crystal & space group & system & functional & result \\
\hline
Cu$_2$SSe & #156 & neutral Se-site vacancy (site 3 of 3), 36 atoms per supercell, pure elements as reference & MACE-MPA-0 (machine-learned potential) & formation energy 2.08 eV \\
Nb & Im-3m & (110) surface, 13.9 Å film & DFT-PBE & density of states N(E) averaged over approximately E$_F$ ± 0.2 eV 1.363 states/eV per atom \\